Computed values

crystal & space group & theory & result \\
\hline
CuMnZrS$_{4}$ & No. 74 & PBEsol & volume of the unit cell (Z = 4) 503.5 Å³ \\
B1 MgTe & - & LDA & volume of the unit cell 203.5 Å³; number of formula units Z 4; volume per atom 25.44 Å³ \\